Computed values

formula  symmetry  functional  plasma frequency [eV]  rms Fermi velocity [×10⁵ m/s]  resistivity times mean free path [×10⁻¹⁶ Ω m²]  lowest plasma frequency [eV]  highest plasma frequency [eV]  resistivity times mean free path along best axis [×10⁻¹⁶ Ω m²]
CaGeIrSi2  #107  r²SCAN  4.24  5.98  17.2  4.04  4.62  14.9
Ca2PdSn  #38  r²SCAN  3.72  5.29  20.1  2.52  5.35  11.0